* cubic NiP2: r2SCAN + spin-orbit coupling (remark: The undoped crystal's own electrons and holes change the coefficient by 10 μV/K or more up to 10²⁰ per cm³ at 300 K, up to 10²⁰ at 600 K and up to 10²¹ at 900 K, and the second set's often at heavier doping and lower temperature too. Those values hang on the overlap, and on giving electrons and holes the same relaxation time. r2SCAN can close a real gap. HSE06 gives these bands no gap) undoped Seebeck coefficient at 300 K 86 μV K⁻¹, undoped Seebeck coefficient at 600 K 100 μV K⁻¹, undoped Seebeck coefficient at 900 K 101 μV K⁻¹
* NaFe2(SO3)2(OH)·H2O [P-1]: r2SCAN+U+rVV10 rate of change of the band gap with pressure -64.5 meV/GPa, theoretical dE_g/d ln V 2.80 eV, theoretical logarithmic volume derivative of the minimum direct bandgap 0.79 eV, log-log slope of magnetic moment versus volume 0.02, bulk modulus (K) 43.4 GPa
* Li2AgUCl8 [P-1]: r2SCAN+U formation energy relative to the convex hull 45 meV atom⁻¹, mass density 3.20 g/cc
* AgBi4F13 [I-4], O on F's site, site 2c at 0 0.5 0.25: r2SCAN with HSE06 band edges (remark: further charges may be stable) ZPL position for electron capture by a center of charge 0 4.18 eV, lattice relaxation energy for electron capture by the 0 charge state 1.41 eV, mean phonon energy ħω for electron capture at q = 0 41 meV, lower limit of the Huang-Rhys parameter for electron capture at q = 0 34.6, classical NMP barrier (e⁻ capture, initial charge state 0) 1.35 eV, free-to-bound emission peak (radiative electron capture, initial q = 0) 2.76 eV
* orthorhombic SiP2 [Pbam]: r2SCAN+rVV10 average self-force constant of Si 250 N/m, average self-force constant of P 191 N/m
* AlPt2Sr2 [Immm]: r2SCAN theoretical electronic band gap E_g with SOC included 0.00 eV
* PuInCl4 [C2/c]: r2SCAN+rVV10 shifted to the HSE06 gap lowest photon energy with direct absorption coefficient α_dir ≥ 1 μm⁻¹ 3.01 eV, theoretical absorption edge offset above E_g 0.20 eV, lowest photon energy with direct absorption coefficient α_dir ≥ 10 μm⁻¹ 5.40 eV, direct absorption coefficient at 589 nm 0.00 per μm, photovoltaic efficiency limit of a 0.5 μm film from direct optical transitions 4.6 %
* triclinic NbBiO4: r2SCAN stiffness matrix element C11 192 GPa, stiffness matrix element C12 49.4 GPa, stiffness matrix element C13 68.7 GPa, stiffness matrix element C22 174 GPa, stiffness matrix element C23 47.3 GPa, stiffness matrix element C33 114 GPa
* Li2ZnAsS4 [I-42m]: HSE06 enthalpy of formation -0.73 eV/atom
* PdRb2Se2 [Immm]: r2SCAN mean atomic volume 29.6 Å3/atom
* K4NaAg3O4 [I-42m]: WC m_e* 0.25 m0
* a-TiZrN (atomic ratio Ti:Zr:N = 42:22:36): r2SCAN (remark: a learned potential made the glass; this method failed its lab check) thermal conductivity at 300 K 3.57 W/(m·K), electronic thermal conductivity κ_e at T = 300 K 2.93 W/(m·K), lattice thermal conductivity κ_L at 300 K 0.64 W/(m·K)
* RhInSr2O6 [Fm-3m]: r2SCAN avg. Bader charge (Sr) 1.65 e, avg. Bader charge (In) 2.04 e, avg. Bader charge (Rh) 1.87 e, avg. Bader charge (O) -1.20 e
* ordered Co3Al0.5Ga0.5Si2 [P6/mmm]: HSE06 (remark: doubtful) enthalpy of formation -0.26 eV/atom
* zircon-type VLuO4: r2SCAN + spin-orbit coupling SOC-induced valence-band spin splitting 0.00 meV, valence-band spin-splitting constant 0.00 eV Å, conduction-band spin splitting Δ_c 0.00 meV, conduction-band spin-splitting constant α 0.00 eV Å
* BiAl2SbTe4 [P2/m], at the lattice parameters of Al2BiAsTe4: LDA minimum optical phonon frequency ω_min at the Γ point (imaginary modes negative) 36.47 cm-1
* Péligot's salt (CrKO3Cl), electron transport: r2SCAN + spin-orbit coupling (remark: The electrons are so heavy that they may hop rather than move in bands, which the calculation assumes) max. power factor/τ (T = 300 K) 4.2 ×10¹⁰ W/(m K² s), max. power factor/τ (T = 600 K) 4.6 ×10¹⁰ W/(m K² s)
* V2CuZn [Pmma]: r2SCAN imaginary part of the interband dielectric function at 0.5 eV 75, imaginary part of the interband dielectric function at 0.75 eV 62, imaginary part of the interband dielectric function at 1 eV 47, imaginary part of the interband dielectric function at 1.25 eV 28, imaginary part of the interband dielectric function at 1.5 eV 22, imaginary part of the interband dielectric function at 2 eV 19
* KAg2MnCl6 [P1]: r2SCAN+U+rVV10 avg. Bader charge (K) 0.86 e, avg. Bader charge (Ag) 0.74 e, avg. Bader charge (Mn) 1.47 e, avg. Bader charge (Cl) -0.64 e
* Pd3Sr2AsP2 [Immm]: r2SCAN perceptual lightness L* 67, color coordinate a* 4, b* (CIELAB color) -1, C* (CIELAB color) 4
* K3SeO4F [I4/mcm], O vacancy: r2SCAN with HSE06 band edges (remark: further charges may be stable) ZPL position for electron capture by a center of charge +1 4.88 eV, lattice relaxation energy for electron capture by the +1 charge state 1.26 eV, mean phonon energy ħω for electron capture at q = +1 56 meV, lower limit of the Huang-Rhys parameter for electron capture at q = +1 22.5, classical NMP barrier (e⁻ capture, initial charge state +1) 2.59 eV, free-to-bound emission peak (radiative electron capture, initial q = +1) 3.62 eV
* CuGaAl [P4/nmm], (100) surface, 22.4 Å film: PBEsol work function φ 4.56 eV
* AuPS2 [Cm], uniaxially strained by +2.4% along [001]: rVV10 minimum optical phonon frequency ω_min at the Γ point (imaginary modes negative) 83.74 cm-1
* Cu3AgF7 [C2/m]: r2SCAN+U formation energy relative to the convex hull 73 meV atom⁻¹, mass density 5.30 g/cc
* GaPd6Ba2Si [C2/m]: r2SCAN modulus of elasticity in shear 24.1 GPa, E 66.1 GPa, Poisson ratio (ν) 0.37, mass density 7.84 g/cc, bulk modulus (K) 84.6 GPa, universal anisotropy index (5G_V/G_R + K_V/K_R − 6) 1.2
* C14H14N4 [P-1]: r2SCAN+rVV10 electron DOS mass m_de 7.2 m0, conduction-band effective DOS at 300 K 4.9e+20 cm^-3, energy difference between the first and second conduction bands 0.02 eV, effective hole mass 8.9 m0, density of states effective mass of holes 9.4 m0, valence-band effective DOS at 300 K 7.3e+20 cm^-3
* Zr2Pt9Al [P4/mmm]: r2SCAN perceptual lightness L* 81, color coordinate a* 0.00, b* (CIELAB color) -2, C* (CIELAB color) 2
* GaTa3B2 [P6_3/mmc]: r2SCAN density of states at the Fermi level with spin-orbit coupling 0.28 per eV per atom
* Zn2SiO4 [I-42m]: r2SCAN largest ω_LO among the polar modes 1000 cm-1
* BiAuPt [F-43m]: r2SCAN imaginary part of the interband dielectric function at 3 eV 12, imaginary part of the interband dielectric function at 5 eV 6.6
* chalcopyrite CuInS2 [I-42d], Mg on Cu's site: HSE06 ε(+/0) − E_v 1.18 eV, E_c − ε(+/0) 0.01 eV
* LiAcCrH6 [P-6m2]: r2SCAN Cr–H nearest-neighbor distance 1.72 Å, Li–H nearest-neighbor distance 1.85 Å, Ac–H nearest-neighbor distance 2.65 Å